{"compound": "Co7 Ir1", "space_group": "I4/mmm, #139", "method": "PBEsol+DMFT", "γ_el [mJ/(mol K²)]": 338.08}
{"compound": "Se1 Te1 Ti1", "space_group": "P63mc, #186", "method": "PBEsol+DMFT", "γ_el [mJ/(mol K²)]": 4.200}
{"compound": "Cu1 Mo3", "space_group": "Pm-3n, #223", "method": "PBEsol+DMFT", "γ_el [mJ/(mol K²)]": 7.480}
{"compound": "Au1 In2 Pd1", "space_group": "P-3m1, #164", "method": "PBEsol+DMFT", "γ_el [mJ/(mol K²)]": 4.148}
{"compound": "Co8 Sc4 Ti3 Zr1", "space_group": "Pm-3m, #221", "method": "PBEsol+DMFT", "γ_el [mJ/(mol K²)]": 61.20}
{"compound": "Ni1 Pt1 Si2", "space_group": "P4mm, #99", "method": "PBEsol+DMFT", "γ_el [mJ/(mol K²)]": 2.924}
{"compound": "Co2 Rh1 Sc3", "space_group": "P4/mmm, #123", "method": "PBEsol+DMFT", "γ_el [mJ/(mol K²)]": 10.968}
{"compound": "Nb2 Ni1 S4 Se2", "space_group": "C2/m, #12", "system": "[001], [010] shear strain component = +3.6%", "method": "PBEsol+DMFT", "γ_el [mJ/(mol K²)]": 4.599}